- ZnAgLiF4 (space group Imma): r²SCAN volume 12.7 Å³/atom
- L12 InNi3, -1.2% axial strain in the [001] direction: PBEsol electronic DOS in a window of about ±0.2 eV centered on the Fermi energy 1.037 states/eV per atom, average Fermi velocity 2.305 10⁵ m/s, spin polarisation in the vicinity of the Fermi level -45.88 %, maximum local spin moment 0.255 Bohr magnetons, strain energy Es 0.658 meV/atom, uniaxial normal stress (compression negative) -1.304 GPa
- In3GaO6 (space group R-3), electrons: HSE06+SOC Seebeck coefficient at 300 K and a carrier concentration of 1e+18 cm⁻³ -305 μV/K, Seebeck coefficient at 300 K and a carrier concentration of 1e+19 cm⁻³ -129 μV/K, Seebeck coefficient at 300 K and a carrier concentration of 1e+20 cm⁻³ -33 μV/K
- Cd2AsCl2 (space group P21/c), V_Cl defect, 4e Wyckoff site, (x, y, z) = (0.42, 0.2, 0.92): r²SCAN+rVV10 with HSE06 band edges (+/-) defect level above the top of the valence band 0.98 eV, (+/-) defect level below the bottom of the conduction band 0.92 eV
- NbAlO4 (space group P2/c): HSE06 theoretical smallest direct gap 4.90 eV
- Sn2CaBa3 (space group Ibam), at a temperature of 600 K: r²SCAN lattice thermal conductivity 0.51 W/(m K), κ_lat without phonon-isotope scattering 0.52 W/(m K), lattice thermal conductivity at a grain size of 100 nm 0.44 W/(m K), lattice heat diffusivity 0.54 mm²/s, heat capacity at constant volume (Cv) 0.96 MJ/(m³ K), heat-capacity-weighted anharmonic linewidth (% of frequency) 6.2
- GeS (space group P4/nmm): HSE06 onset energy of strong light absorption (abs. coeff. 10/μm) 1.528 eV, R(589 nm) 50.57 %, refractive index n (λ = 589 nm) 5.421, extinction coefficient at 589 nm 1.623, refractive index n (λ = 193 nm) 1.157, extinction coefficient at 193 nm 2.111 [measured: GeS (Pnma): refractive index = 3.5 (single crystal, 298 K, zero-frequency limit, electronic part only)]
- junction between In0.6875Al0.3125As0.5625Sb0.4375 and AlSb grown on InAs(001): HSE06+SOC conduction band discontinuity ΔEc (positive if higher in the second layer) 0.752 eV, valence band discontinuity ΔEv (positive if higher in the first layer) 0.024 eV, theoretical band gap of the first layer 0.643 eV, theoretical band gap of the second layer 1.419 eV
- Ti3K3N5 (space group Cmc21): HSE06 theoretical smallest direct gap 2.95 eV, crystal density 3.17 g/cm³, E_compound − E_competing phases 13 meV/atom
- C9H7ClO2 (space group P21/c): r²SCAN+rVV10 energy above the convex hull 480 meV/atom, cohesive energy per atom 4.86 eV per atom, crystal density 1.69 g/cm³
- Cr4ZnC2As (space group P-6m2): r²SCAN ωp 1.98 eV, root-mean-square Fermi velocity 2.41 ×10⁵ m/s, interconnect figure of merit ρλ 33.6 ×10⁻¹⁶ Ω m², minimum plasma energy ħω_p 0.37 eV, largest principal value of ωp 2.41 eV, ρλ along the most favorable axis 22.9 ×10⁻¹⁶ Ω m²
- Na2PdSe2 (space group Cmc21): HSE06 high-frequency dielectric constant 6.64, refr. index 2.58, birefringence 1.012, R (below Eg) 0.194, electronic contribution to the polarizability 17.5 Å³ per formula unit
- C4H6N14Ni (space group P-1): r²SCAN+rVV10 shifted to the HSE06 gap refractive index in the long-wavelength limit 1.83, high-frequency dielectric constant 3.34, refractive index n (λ = 589 nm) 1.87, double refraction at long wavelengths 0.287, optical birefringence at 589 nm 0.323, Abbe no. 28
- NpNaKBr6 (space group P-31c): r²SCAN+rVV10 magnitude of the spin contribution to the neptunium magnetic moment in the presence of SOC 2.82 Bohr magnetons, total spin magnetization with SOC 2.88 μB per formula unit
- GaN, Fe_i defect: HSE06 (remark: further charges may be stable) photoluminescence linewidth at 300 K for recombination of a valence-band hole with the defect in charge state +1 0.55 eV
- YMnFe4 (space group F-43m): r²SCAN magnetization 1.74 T, spin polarisation at the Fermi level -82 %